Computed values

## CaPt2Au3 (P6/mmm)
r²SCAN results
Fermi-level DOS including spin-orbit effects: 0.36 per eV per atom

## Pd8TeSe2 (C2/m)
r²SCAN results
Fermi-level DOS including spin-orbit effects: 0.48 per eV per atom